First-principles data

GdPd3 (Pm-3m) by DFT (r2SCAN) => convex hull distance ΔE_hull 0.0 meV atom⁻¹, atomization energy per atom 4.93 eV per atom, Fermi-level density of states 0.27 per eV per atom, bare electronic specific heat coefficient γ 2.56 mJ/(mol K²), ρ 11.36 g/cm³
CoFeSe4 (P21/c) by DFT (r2SCAN) => convex hull distance ΔE_hull 44 meV atom⁻¹, atomization energy per atom 3.53 eV per atom, Fermi-level density of states 0.28 per eV per atom, bare electronic specific heat coefficient γ 4.02 mJ/(mol K²), ρ 7.21 g/cm³
cubic TiCrRhZn (F-43m) by DFT (r2SCAN) => convex hull distance ΔE_hull 37 meV atom⁻¹, atomization energy per atom 4.23 eV per atom, Fermi-level density of states 0.06 per eV per atom, bare electronic specific heat coefficient γ 0.52 mJ/(mol K²), ρ 7.91 g/cm³
hexagonal Y3CoGa3Sn2 (P-62m) by DFT (r2SCAN) => convex hull distance ΔE_hull 63 meV atom⁻¹, atomization energy per atom 4.19 eV per atom, Fermi-level density of states 0.34 per eV per atom, bare electronic specific heat coefficient γ 7.20 mJ/(mol K²), ρ 6.63 g/cm³, formation energy with SOC -0.623 eV per atom
Fe2AlSi (Fm-3m) by DFT (r2SCAN) => convex hull distance ΔE_hull 33 meV atom⁻¹, atomization energy per atom 4.64 eV per atom, Fermi-level density of states 0.63 per eV per atom, bare electronic specific heat coefficient γ 5.96 mJ/(mol K²), ρ 6.48 g/cm³
tetragonal Ag9Zn2Sn (P4/mmm) by DFT (r2SCAN) => convex hull distance ΔE_hull 30 meV atom⁻¹, atomization energy per atom 2.66 eV per atom, Fermi-level density of states 0.24 per eV per atom, bare electronic specific heat coefficient γ 6.7 mJ/(mol K²), ρ 9.78 g/cm³, formation energy with SOC 0.012 eV per atom
tetragonal Ag2CuSnSe4 (I-4) by r²SCAN+rVV10 => convex hull distance ΔE_hull 27 meV atom⁻¹, atomization energy per atom 3.34 eV per atom, Fermi-level density of states 0.61 per eV per atom, bare electronic specific heat coefficient γ 11.44 mJ/(mol K²), ρ 5.92 g/cm³, formation energy with SOC -0.242 eV per atom
La2Cu4Zn3In (P-4m2) by DFT (r2SCAN) => convex hull distance ΔE_hull 72 meV atom⁻¹, atomization energy per atom 3.29 eV per atom, Fermi-level density of states 0.60 per eV per atom, bare electronic specific heat coefficient γ 14.1 mJ/(mol K²), ρ 7.37 g/cm³
monoclinic Au4AlGe (C2/c) by DFT (r2SCAN) => convex hull distance ΔE_hull 129 meV atom⁻¹, atomization energy per atom 3.57 eV per atom, Fermi-level density of states 0.33 per eV per atom, bare electronic specific heat coefficient γ 4.68 mJ/(mol K²), ρ 13.63 g/cm³, formation energy with SOC -0.051 eV per atom
tetragonal IrZn2Al (I4/mmm) by DFT (r2SCAN) => convex hull distance ΔE_hull 75 meV atom⁻¹, atomization energy per atom 3.87 eV per atom, Fermi-level density of states 0.22 per eV per atom, bare electronic specific heat coefficient γ 2.08 mJ/(mol K²), ρ 10.62 g/cm³, formation energy with SOC -0.436 eV per atom
tetragonal YAu4Zn2 (I4/mmm) by DFT (r2SCAN) => convex hull distance ΔE_hull 0.0 meV atom⁻¹, atomization energy per atom 3.51 eV per atom, Fermi-level density of states 0.41 per eV per atom, bare electronic specific heat coefficient γ 6.72 mJ/(mol K²), ρ 13.23 g/cm³, formation energy with SOC -0.565 eV per atom
TiNi14Ga (P4/mmm) by DFT (r2SCAN) => convex hull distance ΔE_hull 45 meV atom⁻¹, atomization energy per atom 4.69 eV per atom, Fermi-level density of states 1.09 per eV per atom, bare electronic specific heat coefficient γ 41.1 mJ/(mol K²), ρ 8.94 g/cm³
trigonal Cu3Bi (P-3m1) by r²SCAN+rVV10 => convex hull distance ΔE_hull 113 meV atom⁻¹, atomization energy per atom 3.62 eV per atom, Fermi-level density of states 0.40 per eV per atom, bare electronic specific heat coefficient γ 3.76 mJ/(mol K²), ρ 9.86 g/cm³, formation energy with SOC 0.125 eV per atom
tetragonal WAlSi (I4mm) by DFT (r2SCAN) => convex hull distance ΔE_hull 68 meV atom⁻¹, atomization energy per atom 5.59 eV per atom, Fermi-level density of states 0.47 per eV per atom, bare electronic specific heat coefficient γ 3.33 mJ/(mol K²), ρ 9.27 g/cm³, formation energy with SOC -0.169 eV per atom
ZrPt2 (Pnma) by DFT (r2SCAN) => convex hull distance ΔE_hull 60 meV atom⁻¹, atomization energy per atom 6.78 eV per atom, Fermi-level density of states 0.30 per eV per atom, bare electronic specific heat coefficient γ 2.10 mJ/(mol K²), ρ 15.55 g/cm³, formation energy with SOC -1.068 eV per atom
monoclinic LiEuLuS3 (C2/m) by DFT (r2SCAN) => convex hull distance ΔE_hull 11 meV atom⁻¹, atomization energy per atom 5.03 eV per atom, Fermi-level density of states 0.23 per eV per atom, bare electronic specific heat coefficient γ 3.18 mJ/(mol K²), ρ 5.63 g/cm³
Ca2GaSi3 (Fmmm) by DFT (r2SCAN) => convex hull distance ΔE_hull 48 meV atom⁻¹, atomization energy per atom 3.94 eV per atom, Fermi-level density of states 0.43 per eV per atom, bare electronic specific heat coefficient γ 6.12 mJ/(mol K²), ρ 3.12 g/cm³
cubic ScPtAuIn (F-43m) by DFT (r2SCAN) => convex hull distance ΔE_hull 55 meV atom⁻¹, atomization energy per atom 4.72 eV per atom, Fermi-level density of states 0.45 per eV per atom, bare electronic specific heat coefficient γ 4.20 mJ/(mol K²), ρ 12.51 g/cm³, formation energy with SOC -0.822 eV per atom
monoclinic Pd2Au (C2/c) by DFT (r2SCAN) => convex hull distance ΔE_hull 38 meV atom⁻¹, atomization energy per atom 3.91 eV per atom, Fermi-level density of states 1.33 per eV per atom, bare electronic specific heat coefficient γ 9.42 mJ/(mol K²), ρ 14.32 g/cm³, formation energy with SOC -0.046 eV per atom
trigonal NaBa4Mn2O9 (P321) by r²SCAN+U => convex hull distance ΔE_hull 0.0 meV atom⁻¹, Fermi-level density of states 0.55 per eV per atom, bare electronic specific heat coefficient γ 20.8 mJ/(mol K²), ρ 5.74 g/cm³
CoRh2Te2 (Ibam) by DFT (r2SCAN) => convex hull distance ΔE_hull 149 meV atom⁻¹, atomization energy per atom 4.20 eV per atom, Fermi-level density of states 0.60 per eV per atom, bare electronic specific heat coefficient γ 7.10 mJ/(mol K²), ρ 9.96 g/cm³, formation energy with SOC -0.156 eV per atom
tetragonal CaNiPdAs2 (I-4m2) by DFT (r2SCAN) => convex hull distance ΔE_hull 54 meV atom⁻¹, atomization energy per atom 4.03 eV per atom, Fermi-level density of states 0.41 per eV per atom, bare electronic specific heat coefficient γ 4.85 mJ/(mol K²), ρ 6.66 g/cm³
hexagonal Zn3Ga3Sn (P6_3/mmc) by DFT (r2SCAN) => convex hull distance ΔE_hull 129 meV atom⁻¹, atomization energy per atom 2.18 eV per atom, Fermi-level density of states 0.33 per eV per atom, bare electronic specific heat coefficient γ 5.46 mJ/(mol K²), ρ 6.74 g/cm³, formation energy with SOC 0.130 eV per atom
rhombohedral Y2Ni17 (R-3m) by DFT (r2SCAN) => convex hull distance ΔE_hull 16 meV atom⁻¹, atomization energy per atom 4.77 eV per atom, Fermi-level density of states 1.04 per eV per atom, bare electronic specific heat coefficient γ 46.4 mJ/(mol K²), ρ 8.38 g/cm³ [experiment: Y2Ni17 (P63/mmc): density = 8.126 g/cm³ (from lattice constants)]